[r2SCAN] WMo8 in I4/mmm: volume of the unit cell (18 atoms) = 282.1 Å³
[r²SCAN+U] MgNiSi2O6 in C2/c: unit-cell volume = 401.6 Å³, number of atoms in the cell = 40
[LDA] 1T-ZrSe2 in P-3m1: unit cell volume = 69.90 Å³, number of formula units Z = 1
[MACE-MPA-0 (machine-learned potential)] NbGa in Cmcm: unit cell volume = 130.8 Å³, number of formula units Z = 4
[WC] KGaH in R-3m: volume of the conventional unit cell (hexagonal axes, Z = 6) = 383.7 Å³, volume per atom = 21.32 Å³
[PBEsol] Pd4Pt4Si3Ge in I4mm: cell volume V = 359.5 Å³, number of formula units Z = 2
[r²SCANh] zinc-blende InP in F-43m: volume of the unit cell = 204.7 Å³, number of formula units Z = 4, volume per atom = 25.59 Å³
[r²SCAN+rVV10] Ba6InN in C2/m: volume of the unit cell = 675.0 Å³, number of formula units Z = 2, volume per atom = 42.19 Å³
[PET-MAD-S 1.6 (machine-learned potential)] Ca2Pd2Bi in P4/mbm (remark: doubtful: it relaxed to a cell whose proportions differ from the given one's by over 8%): cell volume = 233.3 Å³, number of atoms in the cell = 10, volume per atom = 23.33 Å³
[SevenNet-l3i5 (machine-learned potential)] Tl2SrPbBr6 in R3: conventional cell volume (hexagonal axes) = 1217 Å³, number of atoms in the cell = 30
[HSE06+D3(BJ)] Ti2S3Se in C2/m: conventional cell volume (24 atoms) = 444.7 Å³, volume per atom = 18.53 Å³
[r2SCAN] AuBi in Cmcm: conventional cell volume = 194.5 Å³, number of atoms in the cell = 8, volume per atom = 24.31 Å³
[PBE] B6N3As2P in P31m: conventional cell volume = 114.4 Å³, number of formula units Z = 1, volume per atom = 9.534 Å³
[r2SCAN] SrSn2Se4 in Fdd2 (remark: it relaxed far from the starting structure): unit cell volume = 6996 Å³, number of atoms in the cell = 224
[PET-OMAD-S+D3(BJ) (machine-learned potential)] Nb2O5 in P21/m: volume of the conventional unit cell (Z = 2) = 164.1 Å³
[MACE-MPA-0 (machine-learned potential)] ScLaPd2Sb4 in P4mm: unit cell volume (8 atoms) = 191.7 Å³, volume per atom = 23.97 Å³
[r2SCAN] Fe2Pt in I4/mmm: unit cell volume = 80.52 Å³, number of atoms in the cell = 6
[PBEsol] Ni3PtTiSi3 in Cmm2: cell volume (Z = 2) = 198.8 Å³, volume per atom = 12.43 Å³
[PET-OMat-S (machine-learned potential)] TiAl in P-6m2: cell volume (Z = 1) = 33.22 Å³, volume per atom = 16.61 Å³
[r²SCAN+rVV10] C14H10CuN6O4 in Cc: cell volume V = 1501 Å³, number of atoms in the cell = 140, volume per atom = 10.72 Å³
[PBEsol] Sr2LaNbO6 in C2/m: volume of the unit cell = 298.3 Å³, number of atoms in the cell = 20, volume per atom = 14.92 Å³
[r2SCAN] BaPTe3 in P21/c: unit cell volume (20 atoms) = 723.6 Å³
[SevenNet-0 (machine-learned potential)] RbYCuN2 in P-4m2: unit-cell volume = 107.2 Å³, number of formula units Z = 1, volume per atom = 21.44 Å³
[r2SCAN] BaMg15Se16 in I-43m: unit-cell volume (Z = 2) = 1748 Å³
[PBEsol] BaNiO3 in P63mc: unit-cell volume (10 atoms) = 129.5 Å³
[MACE-MPA-0 (machine-learned potential)] Pt6Ge2Si in P-6: unit cell volume = 139.4 Å³, number of atoms in the cell = 9
[PBEsol] KAgZnSeS in P-1 (remark: doubtful: it relaxed to a cell whose proportions differ from the given one's by over 8%): conventional cell volume = 248.1 Å³, number of atoms in the cell = 10, volume per atom = 24.81 Å³
[r2SCAN] Au7AgCuSn3 in Imm2: conventional cell volume (Z = 2) = 443.3 Å³
[r²SCAN+rVV10] K2ZrI6 in R-3: unit cell volume (hexagonal axes, Z = 3) = 1108 Å³
[r2SCAN] Sc2Rh4ZnAgB in I4mm: cell volume (18 atoms) = 261.1 Å³, volume per atom = 14.51 Å³
[PBEsol] ordered Cd0.5Zn0.5Te in I-42d: cell volume V = 494.3 Å³, number of atoms in the cell = 16
[PBE+D2] B2 MgAg in Pm-3m: unit-cell volume = 37.78 Å³, number of formula units Z = 1